DFT results

Compound & Space group & Method & Remark & Magnetic moment [μB per formula unit] \\
\hline
CdIn4P4Se & R3m, rhombohedral & r2SCAN+rVV10 & - & 0.00 \\
LiDy6VO12 & Cm, monoclinic & r2SCAN meta-GGA & 4f moments left out & 0.00 \\
NiSc2S4 & Imma, orthorhombic & r2SCAN meta-GGA & - & 0.00 \\
WV3O8 & Pmmm & DFT (PBE) & another spin order may be lower & 4.19 \\
Mn2CrF6 & P-1, triclinic & r2SCAN+rVV10 & - & 0.00 \\
La16Bi15ScO48 & R3, rhombohedral & B3LYP & - & 0.00 \\
MgFeIr2 & P4/mmm & r2SCAN meta-GGA & - & 4.3 \\
CeAg2Ga & Fm-3m, cubic & r2SCAN meta-GGA & another spin order may be lower & 1.04 \\
MnFe & Pm-3m & DFT (PBEsol) & other calculations of this phase find no net moment & 2.94 \\
Li4Mn5O10 & C2/m, monoclinic & r2SCAN+U & - & 0.00 \\
CoP & Pnma, orthorhombic & PBE0 & - & 0.31 \\
AgFe2Co3O8 & R3m, rhombohedral & PBE+U & - & 0.00 \\
Gd3CuO6 & P-1 & LDA+U+SOC & other calculations of this phase find no net moment & 20.84 \\
Pb2RuZrO6 & I4/m, tetragonal & RPBE & another spin order may be lower & 2.00 \\
BaB3C2N & Cmcm, orthorhombic & r2SCAN meta-GGA & - & 0.00 \\
Mn3BiI3 & Pm, monoclinic & HSE12s & not the ground state; doubtful: it relaxed to a cell whose proportions differ from the given one's by over 8% & 15.00 \\
MnAu2Cl8 & C2/c, monoclinic & r2SCAN+U+rVV10 & - & 0.00 \\
LiUN2 & I41/amd, tetragonal & r2SCAN meta-GGA & - & 0.00 \\
MgGa2GeO6 & P-1, triclinic & r2SCAN meta-GGA & - & 0.00 \\
BaFeTeO6 & P312, trigonal & HSE06 hybrid DFT & - & 2.00 \\
Na2VMo2O8 & P-1, triclinic & PBE+U & another spin order may be lower & 3.00 \\
Rb2BaTe2 & P-3m1, trigonal & r2SCAN+rVV10 & - & 0.00 \\
Zr6FeGa2 & P-62m, hexagonal & r2SCAN meta-GGA & - & 0.00 \\
ZrTa2C3 & Immm, orthorhombic & r2SCAN meta-GGA & - & 0.00 \\
CrGaS3 & Cmc21, orthorhombic & PBE0-1/3 & another spin order may be lower & 3.0 \\
ScAlTa2O8 & Cm, monoclinic & r2SCAN meta-GGA & - & 0.00 \\
BeSnSb2 & I-42d, tetragonal & r2SCAN+rVV10 & - & 0.00 \\
zincblende BAs & - & r2SCAN+rVV10 & - & 0.00 \\
Co12PdRu3 & P-6m2, hexagonal & TASK & another spin order may be lower & 23.36 \\
CdV2Te4 & C2/m, monoclinic & HSE06 hybrid DFT & another spin order may be lower & 4.03 \\
Na2CoCrO4 & P-3m1, trigonal & DFT (PBEsol) & another spin order may be lower & 3.00 \\
YMgNi & Cmcm, orthorhombic & r2SCAN meta-GGA & - & 0.00 \\